DFT results

tetragonal Cu₂ZnAlS₄ (I-42m) by r²SCAN => ΔE_hull 17 meV per atom, cohesive energy (E_coh) 3.87 eV/atom, electronic density of states at the Fermi level N(EF) 0.52 per eV per atom, bare linear specific-heat coefficient γb 9.84 mJ/(mol K²), ρ_calc 3.91 g/cc
orthorhombic La₄Pd₃Al (Pmm2) by r²SCAN => ΔE_hull 46 meV per atom, cohesive energy (E_coh) 4.66 eV/atom, electronic density of states at the Fermi level N(EF) 0.77 per eV per atom, bare linear specific-heat coefficient γb 14.48 mJ/(mol K²), ρ_calc 7.04 g/cc
Nb3WS6 (P6322) by r²SCAN => ΔE_hull 90 meV per atom, cohesive energy (E_coh) 5.62 eV/atom, electronic density of states at the Fermi level N(EF) 0.18 per eV per atom, bare linear specific-heat coefficient γb 4.2 mJ/(mol K²), ρ_calc 6.12 g/cc, heat of formation with spin-orbit effects included -1.116 eV/atom
rhombohedral Sc₂HfFe₉ (R-3m) by r²SCAN => ΔE_hull 57 meV per atom, cohesive energy (E_coh) 4.80 eV/atom, electronic density of states at the Fermi level N(EF) 0.54 per eV per atom, bare linear specific-heat coefficient γb 15.1 mJ/(mol K²), ρ_calc 7.57 g/cc, heat of formation with spin-orbit effects included -0.098 eV/atom
monoclinic MnNbVSe₄ (Cm) by r²SCAN => ΔE_hull 73 meV per atom, cohesive energy (E_coh) 4.46 eV/atom, electronic density of states at the Fermi level N(EF) 0.17 per eV per atom, bare linear specific-heat coefficient γb 2.80 mJ/(mol K²), ρ_calc 5.98 g/cc
tetragonal YScNi₂B₂C₂ (P4mm) by r²SCAN => ΔE_hull 26 meV per atom, cohesive energy (E_coh) 6.23 eV/atom, electronic density of states at the Fermi level N(EF) 0.17 per eV per atom, bare linear specific-heat coefficient γb 3.20 mJ/(mol K²), ρ_calc 5.42 g/cc
Ba3CuIn (C2/m) by r²SCAN => ΔE_hull 85 meV per atom, cohesive energy (E_coh) 2.68 eV/atom, electronic density of states at the Fermi level N(EF) 0.71 per eV per atom, bare linear specific-heat coefficient γb 8.30 mJ/(mol K²), ρ_calc 4.54 g/cc
rhombohedral LaPt₄Ga₂Al (R-3m) by r²SCAN => ΔE_hull 40 meV per atom, cohesive energy (E_coh) 5.49 eV/atom, electronic density of states at the Fermi level N(EF) 0.25 per eV per atom, bare linear specific-heat coefficient γb 4.72 mJ/(mol K²), ρ_calc 12.68 g/cc, heat of formation with spin-orbit effects included -0.966 eV/atom
tetragonal AuInGa (P4/nmm) by r²SCAN => ΔE_hull 16 meV per atom, cohesive energy (E_coh) 3.14 eV/atom, electronic density of states at the Fermi level N(EF) 0.30 per eV per atom, bare linear specific-heat coefficient γb 2.10 mJ/(mol K²), ρ_calc 9.92 g/cc, heat of formation with spin-orbit effects included -0.274 eV/atom
orthorhombic Ba₂Ni₃Si₅ (Ibam) by r²SCAN => ΔE_hull 120 meV per atom, cohesive energy (E_coh) 4.57 eV/atom, electronic density of states at the Fermi level N(EF) 0.40 per eV per atom, bare linear specific-heat coefficient γb 9.4 mJ/(mol K²), ρ_calc 4.93 g/cc
Zr2Co2Ni (C2/c) by r²SCAN => ΔE_hull 143 meV per atom, cohesive energy (E_coh) 5.29 eV/atom, electronic density of states at the Fermi level N(EF) 0.84 per eV per atom, bare linear specific-heat coefficient γb 9.90 mJ/(mol K²), ρ_calc 7.96 g/cc
cubic MgRuPdSn (F-43m) by r²SCAN => ΔE_hull 38 meV per atom, cohesive energy (E_coh) 4.24 eV/atom, electronic density of states at the Fermi level N(EF) 0.41 per eV per atom, bare linear specific-heat coefficient γb 3.84 mJ/(mol K²), ρ_calc 9.13 g/cc, heat of formation with spin-orbit effects included -0.394 eV/atom
tetragonal SrMg₄Ir₂ (P4₂/mnm) by r²SCAN => ΔE_hull 58 meV per atom, cohesive energy (E_coh) 3.56 eV/atom, electronic density of states at the Fermi level N(EF) 0.37 per eV per atom, bare linear specific-heat coefficient γb 6.09 mJ/(mol K²), ρ_calc 6.53 g/cc, heat of formation with spin-orbit effects included -0.260 eV/atom
BaPd2Ga (R-3m) by r²SCAN => ΔE_hull 17 meV per atom, cohesive energy (E_coh) 3.98 eV/atom, electronic density of states at the Fermi level N(EF) 0.53 per eV per atom, bare linear specific-heat coefficient γb 5.00 mJ/(mol K²), ρ_calc 7.38 g/cc
rhombohedral Nb₂V₃Mo (R-3m) by r²SCAN => ΔE_hull 0.0 meV per atom, cohesive energy (E_coh) 5.52 eV/atom, electronic density of states at the Fermi level N(EF) 0.50 per eV per atom, bare linear specific-heat coefficient γb 7.08 mJ/(mol K²), ρ_calc 7.71 g/cc
tetragonal Ba₂Pt₃AgSi₄ (P-4m2) by r²SCAN => ΔE_hull 149 meV per atom, cohesive energy (E_coh) 4.97 eV/atom, electronic density of states at the Fermi level N(EF) 0.49 per eV per atom, bare linear specific-heat coefficient γb 11.6 mJ/(mol K²), ρ_calc 8.96 g/cc, heat of formation with spin-orbit effects included -0.698 eV/atom
tetragonal YRhSi (P4/nmm) by r²SCAN => ΔE_hull 43 meV per atom, cohesive energy (E_coh) 5.81 eV/atom, electronic density of states at the Fermi level N(EF) 0.42 per eV per atom, bare linear specific-heat coefficient γb 2.97 mJ/(mol K²), ρ_calc 6.47 g/cc
tetragonal Li₄Au₂PbGe (P-4m2) by r²SCAN => ΔE_hull 0.0 meV per atom, cohesive energy (E_coh) 2.95 eV/atom, electronic density of states at the Fermi level N(EF) 0.24 per eV per atom, bare linear specific-heat coefficient γb 4.48 mJ/(mol K²), ρ_calc 8.84 g/cc, heat of formation with spin-orbit effects included -0.484 eV/atom
tetragonal Cu₃NiS₄ (I-42m) by r²SCAN => ΔE_hull 21 meV per atom, cohesive energy (E_coh) 3.84 eV/atom, electronic density of states at the Fermi level N(EF) 0.73 per eV per atom, bare linear specific-heat coefficient γb 13.76 mJ/(mol K²), ρ_calc 4.59 g/cc
La3Cu3Au (Imm2) by r²SCAN => ΔE_hull 51 meV per atom, cohesive energy (E_coh) 4.18 eV/atom, electronic density of states at the Fermi level N(EF) 0.75 per eV per atom, bare linear specific-heat coefficient γb 12.32 mJ/(mol K²), ρ_calc 7.89 g/cc, heat of formation with spin-orbit effects included -0.348 eV/atom
Ta4VSi3 (I4/mcm) by r²SCAN => ΔE_hull 43 meV per atom, cohesive energy (E_coh) 6.96 eV/atom, electronic density of states at the Fermi level N(EF) 0.42 per eV per atom, bare linear specific-heat coefficient γb 7.92 mJ/(mol K²), ρ_calc 11.78 g/cc, heat of formation with spin-orbit effects included -0.655 eV/atom
orthorhombic IrSi₂ (Cmce) by r²SCAN => ΔE_hull 73 meV per atom, cohesive energy (E_coh) 6.01 eV/atom, electronic density of states at the Fermi level N(EF) 0.16 per eV per atom, bare linear specific-heat coefficient γb 1.14 mJ/(mol K²), ρ_calc 9.36 g/cc, heat of formation with spin-orbit effects included -0.507 eV/atom
W3Mo2Cr (Cmmm) by r²SCAN => ΔE_hull 82 meV per atom, cohesive energy (E_coh) 6.37 eV/atom, electronic density of states at the Fermi level N(EF) 0.46 per eV per atom, bare linear specific-heat coefficient γb 6.48 mJ/(mol K²), ρ_calc 14.58 g/cc, heat of formation with spin-orbit effects included 0.083 eV/atom
hexagonal Hf₅Al₃C (P6₃/mcm) by r²SCAN => ΔE_hull 71 meV per atom, cohesive energy (E_coh) 6.10 eV/atom, electronic density of states at the Fermi level N(EF) 0.67 per eV per atom, bare linear specific-heat coefficient γb 14.13 mJ/(mol K²), ρ_calc 10.09 g/cc, heat of formation with spin-orbit effects included -0.526 eV/atom
tetragonal Nb₃W₄Cr (P4/mmm) by r²SCAN => ΔE_hull 104 meV per atom, cohesive energy (E_coh) 6.78 eV/atom, electronic density of states at the Fermi level N(EF) 0.47 per eV per atom, bare linear specific-heat coefficient γb 8.96 mJ/(mol K²), ρ_calc 13.78 g/cc, heat of formation with spin-orbit effects included 0.063 eV/atom
D022 VNi₃ by r²SCAN => ΔE_hull 0.0 meV per atom, cohesive energy (E_coh) 4.88 eV/atom, electronic density of states at the Fermi level N(EF) 0.55 per eV per atom, bare linear specific-heat coefficient γb 5.20 mJ/(mol K²), ρ_calc 8.68 g/cc
monoclinic La₄AuSe₂S (P2/m) by r2SCAN+rVV10 => ΔE_hull 46 meV per atom, cohesive energy (E_coh) 5.58 eV/atom, electronic density of states at the Fermi level N(EF) 0.79 per eV per atom, bare linear specific-heat coefficient γb 14.96 mJ/(mol K²), ρ_calc 7.00 g/cc, heat of formation with spin-orbit effects included -1.937 eV/atom
orthorhombic Fe₄NiPt (Pmmm) by r²SCAN => ΔE_hull 61 meV per atom, cohesive energy (E_coh) 4.95 eV/atom, electronic density of states at the Fermi level N(EF) 0.57 per eV per atom, bare linear specific-heat coefficient γb 8.10 mJ/(mol K²), ρ_calc 10.57 g/cc, heat of formation with spin-orbit effects included -0.114 eV/atom
tetragonal Fe₄Rh (I4/m) by r²SCAN => ΔE_hull 7 meV per atom, cohesive energy (E_coh) 4.95 eV/atom, electronic density of states at the Fermi level N(EF) 0.44 per eV per atom, bare linear specific-heat coefficient γb 5.20 mJ/(mol K²), ρ_calc 8.75 g/cc
orthorhombic Sc₁₁Zn₄In₉ (Cmmm) by r²SCAN => ΔE_hull 25 meV per atom, cohesive energy (E_coh) 3.49 eV/atom, electronic density of states at the Fermi level N(EF) 0.51 per eV per atom, bare linear specific-heat coefficient γb 28.8 mJ/(mol K²), ρ_calc 5.90 g/cc
L12-ordered CuAu₃ by r²SCAN => ΔE_hull 13 meV per atom, cohesive energy (E_coh) 3.56 eV/atom, electronic density of states at the Fermi level N(EF) 0.27 per eV per atom, bare linear specific-heat coefficient γb 2.56 mJ/(mol K²), ρ_calc 16.85 g/cc, heat of formation with spin-orbit effects included -0.033 eV/atom [experiment: CuAu3 (phase not stated): formation enthalpy = -16.1 kJ/mol, or -0.0417 eV/atom (298 K)]
orthorhombic La₃YBi₄ (Cmmm) by r2SCAN+rVV10 => ΔE_hull 11 meV per atom, cohesive energy (E_coh) 4.66 eV/atom, electronic density of states at the Fermi level N(EF) 0.09 per eV per atom, bare linear specific-heat coefficient γb 1.76 mJ/(mol K²), ρ_calc 7.94 g/cc, heat of formation with spin-orbit effects included -1.242 eV/atom